Calculated properties

1. TaPd5As (P4/mmm): DFT (r2SCAN) energy above hull 46 meV/atom, cohesive energy 4.87 eV/atom, states at Fermi level 0.57 per eV per atom, unenhanced Sommerfeld coefficient 9.45 mJ/(mol K²), density 11.7 g/cm³, formation energy with spin-orbit coupling -0.390 eV/atom
2. EuCo9Si2 (I41/amd): DFT (r2SCAN) energy above hull 95 meV/atom, cohesive energy 4.65 eV/atom, states at Fermi level 0.88 per eV per atom, unenhanced Sommerfeld coefficient 24.8 mJ/(mol K²), density 8.26 g/cm³
3. Y2PdSn4 (Amm2): DFT (r2SCAN) energy above hull 54 meV/atom, cohesive energy 4.27 eV/atom, states at Fermi level 0.30 per eV per atom, unenhanced Sommerfeld coefficient 5.04 mJ/(mol K²), density 7.20 g/cm³, formation energy with spin-orbit coupling -0.648 eV/atom
4. CuPdOSe (P4/nmm): DFT (r2SCAN) energy above hull 476 meV/atom, cohesive energy 3.44 eV/atom, states at Fermi level 0.36 per eV per atom, unenhanced Sommerfeld coefficient 3.40 mJ/(mol K²), density 7.15 g/cm³